First-principles data

1. monoclinic Ba2TaN3 (C2/c): r²SCAN heat capacity per unit mass at room temperature 0.252 kJ/(kg K)